Calculations on AgAuTe [C222, No. 21] with r²SCAN+rVV10 yield a calculated difference between the minimum direct gap and the fundamental band gap of the freestanding monolayer of 0.00 eV, a depth of the highest occupied state below the vacuum level in an isolated layer of 5.09 eV, a vacuum level offset ΔE_vac between the two sides of an isolated layer of 0.00 eV, a calculated ΔEg (free-standing 1L − bulk) of 0.44 eV and a 2D magnetization M2D of a freestanding layer of 0 μB per nm². With r²SCAN+D4, we obtain for tetragonal AgI [P4/nmm, No. 129] a calculated difference between the minimum direct gap and the fundamental band gap of the freestanding monolayer of 0.00 eV, a depth of the highest occupied state below the vacuum level in an isolated layer of 5.96 eV, a vacuum level offset ΔE_vac between the two sides of an isolated layer of 0.00 eV, a calculated ΔEg (free-standing 1L − bulk) of 0.71 eV and a 2D magnetization M2D of a freestanding layer of 0 μB per nm².